DFT results

With r2SCAN+rVV10, we obtain for Hg2TeO3 (space group Pma2) a non-polar reference's energy above the crystal of 16.7 meV/atom.